Simulation summary

Task: estimate the the study of a defect (r2SCAN, against HSE06's band edges, with one trapped carrier's self-interaction removed) result for an interstitial Na atom in delta′-SrSiO$_{3}$ in P2$_{1}$/c, monoclinic.
Answer: defect's formation energy in mid-gap, under the growth that favours it 0.74 eV and mid-gap cost of interstitial Na from its element 0.10 eV

Task: estimate the the study of a defect (r2SCAN, against HSE06's band edges) result for Fe on Al's site in In3AlP4 in P-43m.
Answer: defect's formation energy in mid-gap, under the growth that favours it 1.47 eV

Task: estimate the the study of a defect (r2SCAN, against HSE06's band edges) result for an interstitial Na atom in ordered ZnSe$_{0.25}$S$_{0.75}$ in R3m, rhombohedral.
Answer: defect's formation energy in mid-gap, under the growth that favours it 1.23 eV and interstitial's formation energy in mid-gap, from its element 0.12 eV

Task: estimate the the study of a defect (r2SCAN, against HSE06's band edges) result for an interstitial Na atom in black ZnP$_{2}$.
Answer: defect's formation energy in mid-gap, under the growth that favours it 0.83 eV

Q: What does the study of a defect (r2SCAN, against HSE06's band edges) give for K at the Ba position in Mo$_{3}$BaO$_{10}$ in P2$_{1}$/c, monoclinic?
A: The defect's formation energy in mid-gap, under the growth that favours it is 0.91 eV.

Q: What does the study of a defect (r2SCAN, against HSE06's band edges) give for Sb on Se's site in SnGe4Te4Se in R3m?
A: The defect's formation energy in mid-gap, under the growth that favours it is 0.51 eV.

Q: What does the study of a defect (r2SCAN+rVV10, against HSE06's band edges) give for interstitial F in CuIn3As2Se2 in P-4m2?
A: The defect's formation energy in mid-gap, under the growth that favours it is 0.84 eV and the interstitial's formation energy in mid-gap, from its element is -2.69 eV.

Q: What does the study of a defect (r2SCAN, against HSE06's band edges) give for Mn at the Fe position in FeSi$_{16}$C$_{15}$ in Cm, monoclinic?
A: The defect's formation energy in mid-gap, under the growth that favours it is 0.31 eV.

Task: estimate the the study of a defect (r2SCAN, against HSE06's band edges) result for an interstitial H atom in BeCdTe$_{2}$ in I$\bar{4}$2d, tetragonal.
Answer: defect's formation energy in mid-gap, under the growth that favours it 1.78 eV

Q: What does the study of a defect (r2SCAN+rVV10, against HSE06's band edges) give for an interstitial H atom in luzonite-type In$_{0.75}$Ga$_{0.25}$As in P$\bar{4}$3m, cubic?
A: The defect's formation energy in mid-gap, under the growth that favours it is 1.56 eV.

Q: What does the study of a defect (r2SCAN+rVV10, against HSE06's band edges, with one trapped carrier's self-interaction removed) give for an interstitial H atom in IrPO$_{4}$ in Cmcm, orthorhombic?
A: The defect's formation energy in mid-gap, under the growth that favours it is 1.80 eV.

Q: What does the study of a defect (r2SCAN, against HSE06's band edges) give for Be at the Al position in Al$_{2}$CO in R$\bar{3}$m, rhombohedral?
A: The defect's formation energy in mid-gap, under the growth that favours it is 0.65 eV.